Calculated properties

According to PBEsol, Ir2RhAg [P3m1, #156] has a mean density of states in a window of roughly ±0.2 eV centred on EF of 0.945 states/eV per atom, a ⟨vF⟩ of 4.587 10⁵ m/s, a VRH shear modulus G of 111.6 GPa, an E_Hill of 293.5 GPa, an elastic stiffness c11 of 513.1 GPa and an elastic stiffness c12 of 180.3 GPa.
According to PBE, Li4H3Cl [Pm-3m, #221] has an average high-frequency dielectric constant of 3.594, an isotropically averaged refractive index n(λ → ∞) of 1.896 and a birefringence Δn (ne − no) of 0.000.
According to WC, W4Mo [R-3m, #166] has a mean density of states in a window of roughly ±0.2 eV centred on EF of 0.491 states/eV per atom.
According to r2SCAN, of the electrons alone, at long wavelengths, V2O5 (vanadium pentoxide) [P1, #1] has a refr. index of 2.381 and a birefringence magnitude of 0.452. In the lab, V2O5 (Pmmn) shows a refractive index of 2.42.
According to r2SCAN+rVV10, RbLiBe2F6 [P1, #1] has a total (electronic + ionic) dielectric constant of 4.6.
According to optB86b-vdW, a neutral Sn vacancy (site 1 of 3) in Sn3Ge5 [P3m1, #156] (supercell of 32 atoms, under tin-rich conditions) (remark: doubtful: it includes the strain energy of another functional's geometry) has a defect formation energy of 1.97 eV.
According to r²SCAN, BaAl2Se4 [I422, #97] has a density of 4.13 g/cm3 and a cohesive energy of 4.28 eV atom⁻¹. When BaAl2Se4 (P4/nnc) is measured, the density is 4.18 g/cm³ (directly measured density).
At the r²SCAN level, a (010) slab of FeNiB [Ima2, #46] (t_film = 7.5 Å) shows a workfunction of 3.80 eV.
According to r²SCAN, Ba2RuH6 [Fm-3m, #225] has a calculated Kane parameter Ep for the transition across the lowest direct bandgap of 0.00 eV and a calculated offset of the absorption edge above Eg of 0.43 eV.
At the PET-OMat-S (machine-learned potential) level, fluorite-type niobium dihydride [Fm-3m, #225] (-1.2% uniaxial deformation along [001]) shows an E_strained − E_unstrained of 0.687 meV per atom and a uniaxial stress (tension positive) of -2.123 GPa.
According to HSEsol, BiSbBr2 [C2/m, #12] has a V/N of 34.6 A^3/atom.
At the r2SCANh level, Cs2TiS3 [Cmcm, #63] shows a magnetic moment of 0.00 μB/atom.